Mg$_5$Tl$_2$ (Ibam) was studied in r²SCAN, where its partial DOS of Tl 6s states at E$_F$ per eV and Tl atom equals 0.035 and its partial DOS of Tl 6p states at E$_F$ per eV and Tl atom equals 0.62.
Ga4Sn (I4/mmm) was studied in r²SCAN, where its partial DOS of Ga 4s states at E$_F$ per eV and Ga atom equals 0.083, its partial DOS of Ga 4p states at E$_F$ per eV and Ga atom equals 0.22, its partial DOS of Sn 5s states at E$_F$ per eV and Sn atom equals 0.057 and its partial DOS of Sn 5p states at E$_F$ per eV and Sn atom equals 0.51.
Within r²SCAN, Fe$_3$Pd$_6$Pt (P2$_1$/m) is found to have a partial DOS of Fe 3d states at E$_F$ per eV and Fe atom of 0.64, a partial DOS of Pd 4d states at E$_F$ per eV and Pd atom of 0.30 and a partial DOS of Pt 5d states at E$_F$ per eV and Pt atom of 0.51.
Mn2AsTe (P-6m2) was studied in r²SCAN, where its partial DOS of Mn 3d states at E$_F$ per eV and Mn atom equals 0.29, its partial DOS of As 4s states at E$_F$ per eV and As atom equals 0.010, its partial DOS of As 4p states at E$_F$ per eV and As atom equals 0.52, its partial DOS of Te 5s states at E$_F$ per eV and Te atom equals 0.009 and its partial DOS of Te 5p states at E$_F$ per eV and Te atom equals 0.37.